formula; symmetry; system; method; remark; result
RhCu9Al8; P2/c; -; DFT (r2SCAN); -; "shear modulus G 61 GPa; tensile modulus 161 GPa"
melt-quenched amorphous Si-K-Ge-O (cation ratio Si:K:Ge = 50:30:20); -; -; r²SCAN+rVV10; "a learned potential made the glass; the cells have voids; this method failed its lab check; its conductivities tend to be low"; "AF thermal conductivity at 100 K 0.350 W/(m K); AF thermal conductivity at 150 K 0.438 W/(m K); AF thermal conductivity at 200 K 0.493 W/(m K); AF thermal conductivity at 250 K 0.531 W/(m K); AF thermal conductivity at 400 K 0.599 W/(m K); AF thermal conductivity at 500 K 0.625 W/(m K)"
CaYCu3; Cmcm; -; DFT (r2SCAN); -; V/N 20 Å³/atom
triclinic GaCl3; P-1; P = 3 GPa; HSE06+D3; -; min. optical phonon freq. at Γ (imag. as negative) 52.16 cm⁻¹
trigonal LuCuS2; P3m1; positive charge carriers (holes); r²SCAN with spin–orbit coupling; -; "thermoelectric power (TEP) at 900 K with doping of 1e+18 per cubic centimetre 720 μV K⁻¹; thermoelectric power (TEP) at 900 K with doping of 1e+19 per cubic centimetre 522 μV K⁻¹; thermoelectric power (TEP) at 900 K with doping of 1e+20 per cubic centimetre 329 μV K⁻¹; thermoelectric power (TEP) at 900 K with doping of 1e+21 per cubic centimetre 160 μV K⁻¹"
Ti3Pt2Ga; P4/mmm; neutral Ga vacancy, 24-atom cell; DFT (PBEsol); -; near-Fermi-level density of states (DOS, window half-width ≈ 0.4 eV) 1.019 states/eV per atom
hexagonal CaSc3; P-6m2; -; DFT (r2SCAN); -; maximum ρλ over the transport axes 133 ×10⁻¹⁶ Ω m²
tetragonal Ba2MnSi2O7; P42/mnm; -; r²SCAN+U; -; calculated band gap 3.6 eV
defect chalcopyrite HgAl2Se4; I-4; substitutional N impurity at the Se site; r²SCAN with HSE06 band edges; further charges may be stable; "ZPL position for electron capture by a center of charge 0 1.51 eV; Franck–Condon relaxation energy on electron trapping by the 0 charge state 0.47 eV; average phonon energy for electron capture in charge state 0 43 meV; classical barrier height Eb for radiationless electron capture at defect charge 0 0.56 eV; PL peak position for radiative electron capture by the 0 charge state 1.04 eV; full width at half maximum of the emission band at 300 K for electron capture at charge 0 0.41 eV"
CsKIn2F6; Pmn21; -; r²SCAN+rVV10; -; magnetic moment 0.0 μB per atom
melt-quenched amorphous ZnSnO3; -; B interstitial defect, arithmetic mean over sites; hybrid DFT (HSE06); "this method failed its lab check; a learned potential made the glass; only 3 of 6 sites gave a value; the carrier often lies away from the defect"; "(3+/1+) thermodynamic transition level above the valence band edge 2.18 eV; (3+/1+) thermodynamic transition level below the conduction band edge 0.35 eV"
tetragonal YPd4Cu3; P4/mmm; -; DFT (r2SCAN); -; "unscreened free-carrier plasma energy ħω_p 4.20 eV; minimum unscreened plasma energy over polarizations 4.12 eV; solar absorptance of an opaque sample 43 %; luminous transmittance of a 10 nm thick film 19 %; energy width ΔE of the hyperbolic window 0.00 eV; average interband dielectric loss factor ε″ over the 800–2500 nm band 29"
Hf10PtSb5; C2; neutral Hf vacancy (15-fold site), 32-atom cell; DFT (PBEsol); -; near-Fermi-level density of states (DOS, window half-width ≈ 0.4 eV) 0.716 states/eV per atom
triclinic WSe6ICl6; P-1; -; r²SCAN+U+rVV10 shifted to the HSE06 gap; -; "calculated energy difference ΔE (absorption onset minus band gap) 0.16 eV; absorption threshold for vertical transitions at α = 10 μm⁻¹ 1.93 eV; optical absorption coefficient for vertical transitions at a wavelength of 589 nm 18 per μm; ideal solar cell efficiency η (thickness L = 0.5 μm, direct absorption) 26.8 %"
δ′-NbN; -; -; DFT (r2SCAN); -; "rms thermal displacement of Nb atoms parallel to c at 298 K 0.042 Å; root-mean-square displacement of niobium perpendicular to the c axis at 298 K 0.043 Å; rms thermal displacement of N atoms parallel to c at 298 K 0.054 Å; root-mean-square displacement of nitrogen perpendicular to the c axis at 298 K 0.058 Å"
tetragonal Fe5Ge2B(211) slab; I4/mcm; -; DFT (r2SCAN); -; work function Φ 4.3 eV
tetragonal Ta2Co2Au; P4/mbm; -; DFT (r2SCAN); -; "average net Bader charge per Ta atom 1.30 e; average net Bader charge per Co atom -0.83 e; average net Bader charge per Au atom -0.94 e"
CaI2/GeI2 van der Waals heterostructure; -; -; r²SCAN+rVV10; -; "Eb 8.50 meV/Å^2; interface spacing 3.82 Å; interfacial dipole -0.0139 eV"
triclinic C20H24Cl6Sn2; P-1; -; r²SCAN+rVV10; -; "nearest-neighbour C–H distance 1.08 Å; nearest-neighbour C–C distance 1.39 Å; nearest-neighbour Sn–C distance 2.14 Å; nearest-neighbour Sn–Cl distance 2.33 Å"
ThCoGa; P-62m; -; DFT (r2SCAN); -; "real part ε1 of the complex permittivity for 633 nm light 0.76; imaginary part of the relative permittivity at 633 nm 25"
rhombohedral PtCoO2; R-3m; -; DFT (r2SCAN); -; E_form -1.1 eV per atom
tetragonal ordered Ti3In0.75Al0.25; P4/mmm; -; DFT (r2SCAN); metallic, and in good metals electrons carry most of the heat; "Pugh's ductility index (B/G) 2.77; speed of longitudinal sound waves 5.19 km/s; shear-wave speed cs 2.56 km/s; average sound velocity 2.88 km/s; θD 325 K; glass limit of κ_lat 0.83 W/(m K)"
monoclinic CdAl2O4; P21/m; biaxially strained by -2% in the (001) plane; DFT (r2SCAN); -; "longest Cd bond length in the first coordination shell 2.542 Å; εzz (z normal to the (001) plane) 1.384 %"
orthorhombic CuAs4S3Cl; Pbcm; -; r²SCAN with spin–orbit coupling; -; "spin splitting ΔEVB 0.00 meV; valence-band spin-splitting constant 0.00 eV Å; conduction-electron spin splitting 0.00 meV; spin-splitting coefficient α for conduction electrons 0.00 eV Å"
half-Heusler LuNiBi; -; positive charge carriers (holes); HSE06 with spin–orbit coupling; -; "thermoelectric power (TEP) at 300 K with doping of 1e+18 per cubic centimetre 23 μV K⁻¹; thermoelectric power (TEP) at 300 K with doping of 1e+19 per cubic centimetre 144 μV K⁻¹; thermoelectric power (TEP) at 300 K with doping of 1e+20 per cubic centimetre 65 μV K⁻¹"
hexagonal SrPdP(11-20) slab; P-6m2; slab thickness = 8.2 Å; DFT (r2SCAN); -; "nearest-neighbor distance averaged over all atoms 2.593 Å; slab thickness between the outermost nuclei 6.190 Å; minimum interatomic distance 2.307 Å"
BaF2(111) (Fm-3m) on top of SnO(001) (P4/nmm); -; -; r²SCAN+rVV10; -; "work of separation 0.250 J/m²; minimum interfacial distance 3.52 Å; interfacial dipole -0.0410 eV"
tetragonal Fe4Pd15Bi; P4/mmm; -; DFT (r2SCAN); -; calculated band gap 0.0 eV
tetragonal ordered Lu2Sn0.5Ge0.5Te; I-4; -; HISS+SOC; doubtful: it includes the strain energy of another functional's geometry; energy relative to the composition-weighted average of Lu2GeTe and Lu2SnTe in their I-42d forms 0.631 meV per atom
rhombohedral Ga4BSb5; R3m; -; DFT (PBEsol); without LO-TO splitting; top zone-centre optical mode 535 cm⁻¹
tetragonal BaSe2; I41/amd; -; r²SCAN with spin–orbit coupling; -; "spin splitting ΔEVB 0.00 meV; valence-band spin-splitting constant 0.00 eV Å; conduction-electron spin splitting 0.00 meV; spin-splitting coefficient α for conduction electrons 0.00 eV Å"
hexagonal ordered Al0.5In0.5Zr2C; P-6m2; -; OFR2; -; E_form -0.8 eV per atom